Compound & Space group & Theory & Result \\
\hline
monoclinic ordered Ca$_{0.2}$Ba$_{0.8}$Se$_{0.6}$S$_{0.4}$ & Cm & r2SCAN & cell volume V 665.7 Å³; number of atoms in the cell 20 \\
BaCe(BO3)2 & R-3 & r2SCAN & volume of the conventional unit cell (hexagonal axes, 30 atoms) 434.1 Å³ \\
trigonal SbTe & P$\bar{3}$m1 & rev-vdW-DF2 & cell volume 389.5 Å³; number of atoms in the cell 12 \\
Mg4La2AlInO2 & I4/mmm & HSE06 & unit-cell volume 409.7 Å³; number of atoms in the cell 20; volume per atom 20.48 Å³ \\
WTlOBr4 & C2/m & r2SCAN+rVV10 & volume of the unit cell 362.3 Å³; number of formula units Z 2 \\
tetragonal NbNi$_{14}$Cu & P4/mmm & r2SCAN & volume of the conventional unit cell 175.5 Å³; number of formula units Z 1 \\
trigonal InAuSb$_{2}$ & P3m1 & PET-OMat-S (machine-learned potential) & unit cell volume (Z = 1) 132.3 Å³; volume per atom 33.07 Å³ \\
olivine-type Tm$_{2}$ZnS$_{4}$ & - & vdW-DF-cx & volume of the unit cell (Z = 4) 634.5 Å³ \\
monoclinic Ba$_{3}$BiRuIrO$_{9}$ & Cc & r2SCAN & unit cell volume 903.6 Å³; number of atoms in the cell 60 \\
monoclinic LiY$_{2}$FeO$_{6}$ & P2$_{1}$/c & PBE & conventional cell volume (Z = 2) 216.0 Å³ \\
monoclinic Ba$_{2}$Bi$_{2}$O$_{5}$ & P2$_{1}$/c & r2SCAN & conventional cell volume 339.0 Å³; number of atoms in the cell 18 \\
Nb5In3 & Cmmm & HSE06 & unit cell volume (16 atoms) 303.0 Å³ \\
orthorhombic TiTaSi$_{2}$ & Pmc2$_{1}$ & TPSS & conventional cell volume (8 atoms) 118.7 Å³ \\
cubic YTh$_{3}$As$_{4}$ & Pm$\bar{3}$m & r2SCAN & cell volume (Z = 1) 213.4 Å³ \\
tetragonal TiRhPt$_{2}$ & P4/mmm & r2SCAN & unit-cell volume (Z = 1) 58.48 Å³; volume per atom 14.62 Å³ \\
orthorhombic Ga$_{2}$AlN$_{3}$ & Imm2 & HSE06 & cell volume (12 atoms) 132.5 Å³ \\
tetragonal Ni$_{3}$Pt$_{4}$Cu & P4/mmm & EAM (force field) & unit cell volume 101.2 Å³; number of atoms in the cell 8; volume per atom 12.65 Å³ \\
Ba9Sr2Ca & P4/mmm & r2SCAN & conventional cell volume 761.3 Å³; number of formula units Z 1 \\
Ti2ZrC3 & I4/mmm & LDA & unit cell volume (12 atoms) 128.6 Å³ \\
cubic RbMnFeF$_{6}$ & F$\bar{4}$3m & HSE06 & cell volume V 542.9 Å³; number of formula units Z 4 \\
V5Si3 & I4/mcm & PBE+D3 & unit-cell volume (32 atoms) 401.0 Å³ \\
orthorhombic BiO(IO$_{3}$) & Pca2$_{1}$ & r2SCAN & volume of the unit cell (24 atoms) 361.7 Å³ \\
Zn3Sb2O8 & P21/c & r2SCAN+rVV10 & cell volume V 670.8 Å³; number of atoms in the cell 52; volume per atom 12.90 Å³ \\
cubic Cs$_{3}$Sb & Pm$\bar{3}$m & r2SCAN+rVV10 & volume of the unit cell (4 atoms) 434.2 Å³; volume per atom 108.6 Å³ \\